First-principles data

Compound & Space group & System & Theory & Remark & Result \\
\hline
orthorhombic barium bismuth selenide BaBi2Se4 & Cmcm & conduction-band electrons & HSE06 with spin–orbit coupling & - & (PF/τ)_max (600 K, abs(S) ≥ 100 μV/K) 4.7 ×10¹⁰ W/(m K² s); (PF/τ)_max (900 K, abs(S) ≥ 100 μV/K) 10 ×10¹⁰ W/(m K² s) \\
rock-salt LaAs & Fm-3m & holes & r2SCAN with spin–orbit coupling & The undoped crystal's own electrons and holes change the coefficient by 10 μV/K or more up to 10¹⁹ per cm³ at 300 K, up to 10²⁰ at 600 K and up to 10²⁰ at 900 K, and the second set's often at heavier doping and lower temperature too. Those values, of which some even have their sign reversed, hang on the overlap, and on giving electrons and holes the same relaxation time. r2SCAN can close a real gap. HSE06 gives these bands no gap & maximum PF/τ at 300 K 19 ×10¹⁰ W/(m K² s); maximum PF/τ at 600 K 57 ×10¹⁰ W/(m K² s); maximum PF/τ at 900 K 100 ×10¹⁰ W/(m K² s) \\
tetragonal zinc thiogallate (ZnGa2S4) & P-42m & p-type transport & HSE06 with spin–orbit coupling & - & maximum PF/τ at 300 K 24 ×10¹⁰ W/(m K² s); maximum PF/τ at 600 K 69 ×10¹⁰ W/(m K² s); maximum PF/τ at 900 K 99 ×10¹⁰ W/(m K² s) \\
tetragonal CuAlGeS4 & I-4 & conduction-band electrons & r2SCAN with spin–orbit coupling & - & (PF/τ)_max (300 K, abs(S) ≥ 100 μV/K) 5.5 ×10¹⁰ W/(m K² s) \\
RbCuC2 & P42/mmc & holes & HSE06 with spin–orbit coupling & - & maximum PF/τ at 300 K 53 ×10¹⁰ W/(m K² s); maximum PF/τ at 600 K 89 ×10¹⁰ W/(m K² s); maximum PF/τ at 900 K 100 ×10¹⁰ W/(m K² s) \\
MgCdO2 & R-3m & electrons & r2SCAN with spin–orbit coupling & - & maximum PF/τ at 300 K 2.1 ×10¹⁰ W/(m K² s); maximum PF/τ at 600 K 5.7 ×10¹⁰ W/(m K² s); maximum PF/τ at 900 K 10 ×10¹⁰ W/(m K² s) \\
α-rubidium azide & - & conduction-band electrons & HSE06 with spin–orbit coupling & - & (PF/τ)_max (300 K, abs(S) ≥ 100 μV/K) 5.5 ×10¹⁰ W/(m K² s) \\
Au2S & Pn-3m & electrons & r2SCAN with spin–orbit coupling & - & (PF/τ)_max (300 K, abs(S) ≥ 100 μV/K) 16 ×10¹⁰ W/(m K² s) \\
rhombohedral Ba2CuO2Cl & R-3m & p-type transport & r2SCAN with spin–orbit coupling & The holes are so heavy that they may hop rather than move in bands, which the calculation assumes & maximum PF/τ at 300 K 11 ×10¹⁰ W/(m K² s); maximum PF/τ at 600 K 12 ×10¹⁰ W/(m K² s); maximum PF/τ at 900 K 11 ×10¹⁰ W/(m K² s) \\
monoclinic Sr2GeS4 & P21/m & conduction-band electrons & HSE06 with spin–orbit coupling & - & maximum PF/τ at 300 K 7.2 ×10¹⁰ W/(m K² s); maximum PF/τ at 600 K 19 ×10¹⁰ W/(m K² s); maximum PF/τ at 900 K 32 ×10¹⁰ W/(m K² s) \\
monoclinic tin(IV) selenite (Sn(SeO3)2) & P21/c & p-type transport & r2SCAN with spin–orbit coupling & - & maximum PF/τ at 300 K 8.0 ×10¹⁰ W/(m K² s); maximum PF/τ at 600 K 15 ×10¹⁰ W/(m K² s); maximum PF/τ at 900 K 20 ×10¹⁰ W/(m K² s) \\
monoclinic lanthanum yttrium oxide LaY15O24 & C2 & conduction-band electrons & HSE06 with spin–orbit coupling & - & maximum PF/τ at 300 K 3.0 ×10¹⁰ W/(m K² s); maximum PF/τ at 600 K 7.9 ×10¹⁰ W/(m K² s); maximum PF/τ at 900 K 13 ×10¹⁰ W/(m K² s) \\